| Formula | Space group | System | Theory | Remark | Calculated energy gap [eV] |
|---|---|---|---|---|---|
| Co2(CO3)Cl2 | #11 | - | HSE06 | - | 3.4 |
| titanium ruthenium sulfide Ti2RuS4 | #12 | - | HSE06 | - | 0.0 |
| double perovskite La2FeCoO6 | #148 | -2.25% uniaxial strain along [0001], other dimensions held | BLYP | - | 0.3 |
| potassium terbium erbium oxide K3Tb2ErO6 | #12 | - | HSE06 | 4f levels left out | 5.5 |